Calculated properties

r²SCAN + SOC predicts that MnPdPt4As in P4/mmm has a spin part of the magnetisation of 0.50 T.
r²SCAN + SOC predicts that Co5Ni3 in Cmmm has a spin part of the magnetisation of 1.56 T.
r²SCAN + SOC gives V2FeGe in P21/m a spin part of the magnetisation of 0.49 T.
r²SCAN + SOC predicts that Ti4VGa3 in I4/mcm has a spin part of the magnetisation of 0.22 T.
r²SCAN + SOC predicts that Cu2MnSe4 in Imma has a spin part of the magnetisation of 0.23 T.
r²SCAN + SOC gives VMnGe in Pnma a spin part of the magnetisation of 0.55 T.
r²SCAN + SOC gives Fe4Rh2Pd3 in P-3m1 a spin part of the magnetisation of 1.52 T.
r²SCAN + SOC predicts that Mn3Ni4Al in I4/mmm has a spin part of the magnetisation of 1.69 T.
r²SCAN + SOC predicts that AgCrF6 in P-1 has a spin part of the magnetisation of 0.12 T.
r²SCAN + SOC predicts that KCuVBr5 in C2/c has a spin part of the magnetisation of 0.11 T.
r²SCAN + SOC gives Mn5Ge3B in P63/mcm a spin part of the magnetisation of 1.37 T.
r²SCAN + SOC gives WFeRh2 in I4/mmm a spin part of the magnetisation of 0.59 T.